DFT results

At the DFT (LDA) level, a 2D sheet of platinum(IV) selenide (bilayer, parallel stacking, Se over Pt) shows a binding energy of the two layers of 0.207 J/m².
According to PBE+D3(BJ), a 2D sheet of BiInSeTe$_2$ (bilayer, 180° twist, Te on top of In) has a binding energy of the two layers of 0.401 J/m².
According to PBE+D3(BJ), a 2D sheet of InGaS$_2$ (untwisted bilayer, S facing a hollow of the other layer) has a binding energy of the two layers of 0.282 J/m².
According to rev-vdW-DF2, a 2D sheet of bismuth trisulfide (bilayer, 180° twist, S on top of Bi) has a binding energy of the two layers of 0.285 J/m².